Calculated properties

* copper(II) hexafluorozirconate (CuZrF6) (#147): r²SCAN density of states within about 0.4 eV of the Fermi level 0.271 states/eV per atom, spin polarisation near the Fermi level -100 %, largest spin moment on one atom 0.779 μB, energy relative to the R-3 order 95.09 meV/atom
* Sr4MnRuO8 (#123): r2SCAN+U net moment 0.00 μB/atom
* YB12(110) (Fm-3m) contact on Ag2BaSnS4(100) (I222): r2SCAN+rVV10 with HSE06 band edges (remark: this method failed a lab check: a barrier's change between two metals on one substrate) electron barrier 1.35 eV, hole barrier -0.0321 eV
* KNbO3/CaSnO3 on SrTiO3(001): a dielectric-dependent hybrid with spin–orbit coupling hole barrier from the first layer into the second 0.681 eV, computed first layer's gap 2.98 eV, computed second layer's gap 5.19 eV
* CrB-type niobium monoboride: HSE06 with spin–orbit coupling undoped Seebeck coefficient with scattering by density of states (300 K) 0 μV/K, undoped Seebeck coefficient with scattering by density of states (600 K) -1 μV/K, undoped Seebeck coefficient with scattering by density of states (900 K) -3 μV/K
* C8H4FN3O3 (P-1): r2SCAN+rVV10 distance to the next valence band 0.49 eV
* bismuth pentafluoride (BiF5) (#87): r2SCAN+rVV10 rms displacement at 298 K (Bi, c) 0.081 Å, rms displacement at 298 K (Bi, perpendicular to c) 0.120 Å, rms displacement at 298 K (F, c) 0.147 Å, rms displacement at 298 K (F, perpendicular to c) 0.155 Å
* Cs2MoI2Cl4 (#139): r2SCAN+U+rVV10 electron mass (in the ab plane) 4.1 m_e
* Rb3AlF6 (#87): LDA (remark: doubtful: it includes the strain energy of another functional's geometry) energy of formation -3.34 eV/atom
* indium(III) phosphide (InP), H_{i}-N_{P} complex: r²SCAN transition level above valence band (+1/0) 1.00 eV
* Rh2In2Sn (P-3m1), (10-10) surface, 3.8 Å film: HSE06 work function 4.15 eV
* RhPt3Cu2 (#123): r²SCAN states at the Fermi level per eV per atom of its element (Rh 4d) 1.40, states at the Fermi level per eV per atom of its element (Pt 5d) 0.74, states at the Fermi level per eV per atom of its element (Cu 3d) 0.33
* MgV2O6 (C2/m): r²SCAN vibrational free energy (50 K) 77 meV/atom, vibrational free energy (100 K) 76 meV/atom, vibrational free energy (200 K) 67 meV/atom, vibrational free energy (298 K) 52 meV/atom, vibrational free energy (600 K) -28 meV/atom, vibrational free energy (1000 K) -189 meV/atom
* Pr2NiZrO6 (#14): r2SCAN+U bulk over shear modulus 2.30, longitudinal sound speed 6.22 km/s, transverse sound speed 3.26 km/s, mean sound speed 3.65 km/s, Debye temperature 462 K, minimum lattice thermal conductivity 1.3 W/(m K)
* SrCo3O6 (#12): r2SCAN+U mean Bader charge (Sr) 1.69 e, mean Bader charge (Co) 1.55 e, mean Bader charge (O) -1.06 e
* Cs2VI5Cl (#8): r2SCAN+U+rVV10 quadrupole coupling size (V) 6.36 MHz, highest NQR line (V) 1.30 MHz, field gradient Vzz (Cl) 8.22 ×10²¹ V/m², field gradient's asymmetry (Cl) 0.16, quadrupole coupling size (Cl) 16.2 MHz, highest NQR line (Cl) 8.15 MHz
* La3CBr5 (C2/c): r2SCAN+rVV10 mean electron mass 1.50 m_e
* YSc3Ag2 (#26): r²SCAN mean Bader charge (Y) 1.42 e, mean Bader charge (Sc) 1.34 e, mean Bader charge (Ag) -2.72 e
* Mn3CdGe2 (#191): HSE03 density of states within about 0.2 eV of the Fermi level 0.390 states/eV per atom, spin polarisation near the Fermi level -51.43 %, largest spin moment on one atom 3.507 μB
* YSi/CdZnTe2(110) interface: r2SCAN with HSE06 band edges (remark: this method failed a lab check: a barrier's change between two contacts on one III–V crystal; this method failed a lab check: a barrier's change between two nitrides or other such compounds on Si or Ge) electron barrier 0.234 eV, hole barrier 1.24 eV
* Pd4Ag3Sn (#139): r²SCAN energy of formation -0.25 eV/atom
* chalcopyrite BeSnAs2, Be_{Sn} defect, at the defect's most favorable μ limit: r2SCAN with HSE06 band edges (remark: further charges may be stable) formation energy with Fermi level in mid gap 0.33 eV
* Hf3CBi (#63): r²SCAN energy of formation -0.58 eV/atom
* silicon carbide (SiC), phosphorus–vacancy pair moving on the silicon sublattice, 4H, charge state +1: r²SCAN (remark: The program warned of excitonic_instability at the lowest form or on the highest hop, so an electronic state may not be the lowest; At the highest saddle the closed shell isn't the lowest electronic state; If the spin changes on the way, to 2 unpaired electrons, the barrier in r2SCAN could be as low as 5.53 eV; If the spin changes on the way, to 2 unpaired electrons, the barrier in HSE06 could be as low as 6.24 eV; this method missed its lab check) migration barrier (within the (0 0 1) plane) 6.10 eV